Calculated properties

tetragonal Sr2HfNbO6 in P4/mmm, no. 123 by PBEsol -> cell volume 133.6 Å³, number of formula units Z 1
monoclinic IrSiO4 in P21, no. 4 by r2SCAN -> conventional cell volume (48 atoms) 540.0 Å³, volume per atom 11.25 Å³
monoclinic SbGaSe2Te in Cm, no. 8 by rev-vdW-DF2 -> volume of the conventional unit cell (Z = 4) 525.6 Å³, volume per atom 26.28 Å³
cubic SrThF6 in Fm-3m, no. 225 by PET-MAD-S 1.6 (machine-learned potential) -> unit-cell volume 800.9 Å³, number of formula units Z 4, volume per atom 25.03 Å³
monoclinic Sc3Sn4B in P2/c, no. 13 by r2SCAN -> volume of the conventional unit cell (Z = 8) 1350 Å³
orthorhombic TaB2 (tantalum diboride) in Cmmm, no. 65 by PBE -> unit-cell volume (6 atoms) 55.41 Å³
orthorhombic Fe6Co6NiPd in Amm2, no. 38 by EAM (force field) -> cell volume (28 atoms) 324.4 Å³, volume per atom 11.59 Å³
rhombohedral Sc2GaTiO6 in R3, no. 146 by r²SCAN+U -> unit cell volume (hexagonal axes, Z = 3) 328.2 Å³, volume per atom 10.94 Å³
trigonal Np2TaRh9 in P-3m1, no. 164 by HSE06 (remark: doubtful) -> cell volume 186.8 Å³, number of formula units Z 1
tetragonal Sr2InAu3Sn4 in P-4m2, no. 115 by PBEsol -> unit cell volume (Z = 1) 251.6 Å³
cubic MgCd3Ag4 in Im-3m, no. 229 by PBE -> unit-cell volume (16 atoms) 307.2 Å³, volume per atom 19.20 Å³
tetragonal La4Ni6Au2SiGe7 in I-42m, no. 121 by HSE06 -> unit-cell volume 708.3 Å³, number of formula units Z 2
orthorhombic TcAs in Pnma, no. 62 by r²SCAN+rVV10 -> unit-cell volume 121.1 Å³, number of formula units Z 4
monoclinic Y2Hf2O7 (yttrium hafnate) in C2/m, no. 12 by PBEsol -> unit cell volume 351.1 Å³, number of formula units Z 2
monoclinic Ag3Al in C2/m, no. 12 by PBEsol (remark: doubtful: it relaxed to a cell whose proportions differ from the given one's by over 8%) -> unit cell volume 259.2 Å³, number of atoms in the cell 16
orthorhombic La4Zn2O in Pbam, no. 55 by r2SCAN -> unit-cell volume 385.7 Å³, number of formula units Z 2